{"compound": "Ga2NAs", "space_group": "P3m1", "system": "-0.5% biaxial strain in the (0001) plane", "method": "DFT-r2SCAN", "relative change in the (0001) interplanar spacing [%]": 0.232}